* Nb4AuC2O (space group P-6m2): r²SCAN electrons per atom (filled shells, Nb 4d) 3.7, band centre from the Fermi level (filled shells, Nb 4d) -3.37 eV, electrons per atom (filled shells, Au 5d) 9.6, band centre from the Fermi level (filled shells, Au 5d) -4.62 eV, electrons per atom (filled shells, C 2p) 3.2, band centre from the Fermi level (filled shells, C 2p) -4.96 eV
* C20H11ClN2O2 (space group P-1, #2): r²SCAN+rVV10 electrons per atom (filled shells, N 2p) 3.4, band centre from the valence band top (filled shells, N 2p) -4.75 eV, electrons per atom (filled shells, Cl 3p) 5.1, band centre from the valence band top (filled shells, Cl 3p) -3.28 eV